TlPbI3 (space group Cmcm, no. 63) | DFT (r2SCAN) | unit-cell volume (20 atoms) 845.0 Å³
Fe3SnGe (space group R3m, no. 160) | DFT (PBE) | unit cell volume (hexagonal axes, Z = 6) 449.5 Å³
BaPbPI (space group Pmm2, no. 25) | PW91 | unit cell volume 194.7 Å³ | number of atoms in the cell 4
PtAl7 (space group P2/m) | EAM (force field) | unit cell volume (Z = 1) 126.9 Å³
LaPd2Ag (space group R-3m) | DFT (r2SCAN) | volume of the conventional unit cell (hexagonal axes) 256.6 Å³ | number of atoms in the cell 12
PbZnSe2 (space group P3m1, no. 156) | rev-vdW-DF2 | cell volume V 211.1 Å³ | number of formula units Z 2
Sr3NbN3 (space group Cmcm) | hybrid DFT (HSE06) | unit cell volume 561.4 Å³ | number of atoms in the cell 28
V4LiCuC2 (space group P-6m2, no. 187) | DFT (PBEsol) | unit cell volume 95.15 Å³ | number of atoms in the cell 8